First-principles data

Formula  Space group  Case  Method  Remark  Result
TlSnBr5  C2/c  -  r²SCAN+rVV10  -  Tl 6s orbital occupancy per atom 2.0; occupied Tl 6s band centre relative to the VBM -3.23 eV; Tl 6p orbital occupancy per atom 0.8; Sn 5s orbital occupancy per atom 1.2; occupied Sn 5s band centre relative to the VBM -7.73 eV; Sn 5p orbital occupancy per atom 1.9
AlIrTaLi  F-43m  +1.5% equibiaxial strain in (001)  DFT-r2SCAN  without LO-TO splitting  highest Γ-point phonon frequency 453 cm⁻¹
Ba2LaBiO6  R-3  -  DFT-HSE06  -  high-frequency dielectric constant ε_∞ 4.17; refractive index 2.04; Δn 0.030; below-bandgap Fresnel reflectance 0.117; optical polarizability 20.9 Å³ per formula unit
Co5VSc2B2  P4/mbm  -  DFT-r2SCAN  -  magnetic moment on the scandium atom -0.12 μ_B; magnetic moment on the vanadium atom 0.27 μ_B; magnetic moment on the boron atom -0.04 μ_B
bcc lithium(110) on tetragonal zirconium dihydride (101)  -  -  r²SCAN+rVV10  -  W_sep 1.41 J/m2; closest atomic contact across the interface 1.86 angstrom; Φ(Li) − Φ(ZrH2) -0.531 eV
Ir3MnLa2Si4  P-4m2  -  DFT-r2SCAN  -  Fermi-level density of states 0.56 per eV per atom
BaCuF6  R-3m  -  DFT-r2SCAN  -  Cu NQCC (absolute value) 1.87 MHz; Cu NQR frequency ν_NQR (highest line) 0.936 MHz; V_zz at the F nucleus 22.2 ×10²¹ V/m²; (V_xx − V_yy)/V_zz at the F site 0.17
TaBa3RbO6  R-3c  -  DFT-r2SCAN  -  average Bader volume of Rb 22.9 Å³; average Bader volume of Ba 24.7 Å³; average Bader volume of Ta 9.0 Å³; average Bader volume of O 15.1 Å³
Pd8Ba8O23  P-1  -  r²SCAN+U  -  bulk modulus B_0 72 GPa
AuPbF5  C2/c  -  r²SCAN+rVV10  -  F 2p orbital occupancy per atom 5.5; occupied F 2p band centre relative to the VBM -3.36 eV
CoAu2Nb  P4/mmm  in the NbIr2Co lattice  vdW-DF-cx  -  N(E) within ~0.2 eV of E_F 1.538 states/eV per atom; average band velocity magnitude at E_F 2.107 10⁵ m/s; highest spin moment of any atom 0.000 μ_B
CaSnBi  Cmcm  -  r²SCAN+rVV10  -  theoretical band gap including spin-orbit coupling 0.00 eV